Calculated properties

[BEEF-vdW, on RPBE's structures] Nb7Pd4Pt12Au4 (C2/m), (001) face: adsorption energy ΔE_H calculated with the BEEF-vdW functional = 0.49 eV